Computed values

Q: What does r2SCAN+rVV10 give for a neutral Mo vacancy defect (Vac_Mo) in Chevrel-phase Mo6YSe8 (30-atom cell, chemical potentials of the pure elements)?
A: The formation energy is 2.3 eV.

Q: What does PET-OMat-S (machine-learned potential) give for a neutral Pd-on-Bi antisite in CaPd3Bi (space group Imma) (30-atom cell, from the pure elements)?
A: The formation energy is 0.5 eV.

Q: What does MACE-MPA-0 (machine-learned potential) give for a neutral Zr vacancy defect (Vac_Zr) in hafnium zirconium oxide Hf3ZrO8 (space group Pm, #6) (48-atom cell, chemical potentials of the pure elements)?
A: The formation energy is 14.5 eV.

Task: estimate the GGA-PBEsol result for a neutral Sn vacancy defect (Vac_Sn) (site 1 of 3) in Sn3Ge3Si8 (space group R3m, #160) (42-atom cell, chemical potentials of the pure elements) (remark: doubtful: a label or description may not fit the structure that was computed).
Answer: formation energy 1.6 eV